First-principles data

compound  space group  theory  remark  result
WRh3Al2  P4/mmm, no. 123  r²SCAN  -  elastic constant C11 466 GPa; elastic constant C12 123 GPa; elastic constant C13 172 GPa; elastic constant C33 379 GPa; elastic constant C44 163 GPa; elastic constant C66 119 GPa
Nb2B3  Cmcm  r²SCAN  -  elastic constant C44 223 GPa; elastic constant C55 251 GPa; elastic constant C66 240 GPa
CsCuAlF6  Pnma, no. 62  r²SCAN  -  elastic constant C44 1.6 GPa; elastic constant C55 25.9 GPa; elastic constant C66 15.2 GPa
AgBi2O3F  P21/m, no. 11  r²SCAN+rVV10  -  elastic constant C44 17.8 GPa; elastic constant C55 43.0 GPa; elastic constant C66 23.3 GPa; elastic constant C15 -8.7 GPa; elastic constant C25 2.7 GPa; elastic constant C35 2.9 GPa
PdAu8  I4/mmm, no. 139  r²SCAN  -  elastic constant C11 206 GPa; elastic constant C12 128 GPa; elastic constant C13 145 GPa; elastic constant C33 178 GPa; elastic constant C44 34.1 GPa; elastic constant C66 13.5 GPa
RuSiP3O11  R-3c, no. 167  r²SCAN  -  elastic constant C11 103 GPa; elastic constant C12 22.6 GPa; elastic constant C13 32.9 GPa; elastic constant C33 165 GPa; elastic constant C44 31.1 GPa; elastic constant C14 -5.6 GPa
BaS3O9  P21, no. 4  r²SCAN  -  elastic constant C11 46.5 GPa; elastic constant C12 16.6 GPa; elastic constant C13 23.0 GPa; elastic constant C22 48.2 GPa; elastic constant C23 16.5 GPa; elastic constant C33 39.8 GPa
Er2SiO4Se  Pbcm, no. 57  r²SCAN  -  elastic constant C11 218 GPa; elastic constant C12 83.6 GPa; elastic constant C13 60.4 GPa; elastic constant C22 249 GPa; elastic constant C23 70.0 GPa; elastic constant C33 230 GPa
TiCoIr6  P4/mmm, no. 123  r²SCAN  -  elastic constant C11 589 GPa; elastic constant C12 120 GPa; elastic constant C13 247 GPa; elastic constant C33 470 GPa; elastic constant C44 234 GPa; elastic constant C66 126 GPa
triclinic samarium orthoborate  -  r²SCAN  -  elastic constant C44 37.7 GPa; elastic constant C55 63.2 GPa; elastic constant C66 45.2 GPa; elastic constant C14 -0.1 GPa; elastic constant C15 -45.9 GPa; elastic constant C16 -49.5 GPa
Ba5Pt2O9  P321  r²SCAN  -  elastic constant C11 131 GPa; elastic constant C12 58.6 GPa; elastic constant C13 53.9 GPa; elastic constant C33 180 GPa; elastic constant C44 27.2 GPa; elastic constant C14 1.5 GPa
Ag2As2Se5  C2/m  r²SCAN+rVV10  -  elastic constant C46 -5.0 GPa
CoNb3(PO4)6  P1, no. 1  r²SCAN+U  -  elastic constant C24 -7.4 GPa; elastic constant C25 -6.6 GPa; elastic constant C26 0.4 GPa; elastic constant C34 -1.9 GPa; elastic constant C35 -0.5 GPa; elastic constant C36 -0.7 GPa
Cs2GeSe2S  C2/m, no. 12  r²SCAN+rVV10  -  elastic constant C11 27.3 GPa; elastic constant C12 3.4 GPa; elastic constant C13 11.8 GPa; elastic constant C22 38.8 GPa; elastic constant C23 6.2 GPa; elastic constant C33 36.8 GPa
NdScSi  I4/mmm, no. 139  r²SCAN  -  elastic constant C11 123 GPa; elastic constant C12 46.2 GPa; elastic constant C13 39.0 GPa; elastic constant C33 152 GPa; elastic constant C44 43.5 GPa; elastic constant C66 70.7 GPa
Y3RhGe3  C2/m, no. 12  r²SCAN  -  elastic constant C44 70.1 GPa; elastic constant C55 46.0 GPa; elastic constant C66 68.0 GPa; elastic constant C15 -6.1 GPa; elastic constant C25 1.7 GPa; elastic constant C35 1.2 GPa
Nb2RhIr  P4/mmm  r²SCAN  -  elastic constant C11 316 GPa; elastic constant C12 240 GPa; elastic constant C13 192 GPa; elastic constant C33 428 GPa; elastic constant C44 122 GPa; elastic constant C66 132 GPa
PdAg4Au2  Cmmm  r²SCAN  elastically unstable  elastic constant C44 -13.3 GPa; elastic constant C55 45.4 GPa; elastic constant C66 27.2 GPa
MgNi2Sn2  Pmmn, no. 59  r²SCAN  -  elastic constant C11 189 GPa; elastic constant C12 57.3 GPa; elastic constant C13 83.7 GPa; elastic constant C22 175 GPa; elastic constant C23 52.0 GPa; elastic constant C33 173 GPa
Zr2Pt2Ge  P4/mbm, no. 127  r²SCAN  -  elastic constant C11 187 GPa; elastic constant C12 157 GPa; elastic constant C13 138 GPa; elastic constant C33 224 GPa; elastic constant C44 59.5 GPa; elastic constant C66 64.0 GPa
GeO2N  Pm, no. 6  r²SCAN+rVV10 and r²SCAN  -  elastic constant C11 36.9 GPa; elastic constant C12 4.0 GPa; elastic constant C13 9.3 GPa; elastic constant C22 237 GPa; elastic constant C23 7.3 GPa; elastic constant C33 16.5 GPa
La5YGa6  Cmmm  r²SCAN  -  elastic constant C11 106 GPa; elastic constant C12 19.1 GPa; elastic constant C13 45.5 GPa; elastic constant C22 110 GPa; elastic constant C23 46.8 GPa; elastic constant C33 82.5 GPa
YAsTe  Pnma, no. 62  r²SCAN+rVV10  -  elastic constant C11 96.6 GPa; elastic constant C12 40.8 GPa; elastic constant C13 39.1 GPa; elastic constant C22 128 GPa; elastic constant C23 46.6 GPa; elastic constant C33 108 GPa
CuAgAuAl  F-43m, no. 216  r²SCAN  -  elastic constant C11 147 GPa; elastic constant C12 136 GPa; elastic constant C44 75.8 GPa
BaMgZn2F8  P-1, no. 2  r²SCAN  -  elastic constant C24 13.4 GPa; elastic constant C25 0.4 GPa; elastic constant C26 16.7 GPa; elastic constant C34 13.5 GPa; elastic constant C35 -4.5 GPa; elastic constant C36 8.3 GPa
ordered BaSe0.75S0.25  Cmmm, no. 65  r²SCAN+rVV10  -  elastic constant C44 16.6 GPa; elastic constant C55 41.7 GPa; elastic constant C66 16.6 GPa
CsCd13  Fm-3c, no. 226  r²SCAN  -  elastic constant C11 95.8 GPa; elastic constant C12 23.9 GPa; elastic constant C44 27.1 GPa
HgZn2Se3  Cc  r²SCAN+rVV10  -  elastic constant C44 19.7 GPa; elastic constant C55 19.3 GPa; elastic constant C66 26.4 GPa; elastic constant C15 9.1 GPa; elastic constant C25 -8.6 GPa; elastic constant C35 0.4 GPa
CaCo4O8  C2/m  r²SCAN+U  -  elastic constant C44 114 GPa; elastic constant C55 119 GPa; elastic constant C66 101 GPa; elastic constant C15 16.0 GPa; elastic constant C25 18.8 GPa; elastic constant C35 -15.7 GPa
Ag2HgSiSe2S2  C2, no. 5  r²SCAN  -  elastic constant C11 64.2 GPa; elastic constant C12 39.9 GPa; elastic constant C13 37.5 GPa; elastic constant C22 60.8 GPa; elastic constant C23 43.8 GPa; elastic constant C33 72.6 GPa
NbV6Sn6  P6/mmm, no. 191  r²SCAN  -  elastic constant C11 238 GPa; elastic constant C12 67.8 GPa; elastic constant C13 41.9 GPa; elastic constant C33 234 GPa; elastic constant C44 78.0 GPa
Gd2Ru2O7  Fd-3m  r²SCAN  -  elastic constant C11 327 GPa; elastic constant C12 145 GPa; elastic constant C44 92.8 GPa